First-principles data

Task: estimate the PBE result for C₅Fe₇Mn₆Mo₄ (space group Cm).
Answer: volume of the unit cell 457.2 Å³, number of formula units Z 2 and volume per atom 10.39 Å³

Task: estimate the r2SCAN result for ErMgZn₂ (space group Fm-3m).
Answer: volume of the unit cell (Z = 4) 303.5 Å³

Task: estimate the HSE06 result for HfO₂ (space group C2/m).
Answer: volume of the unit cell 262.3 Å³ and number of atoms in the cell 18

Q: What does SG4 give for GeMgS₃ (space group Pnma)?
A: The volume of the unit cell is 356.1 Å³ and the number of formula units Z is 4.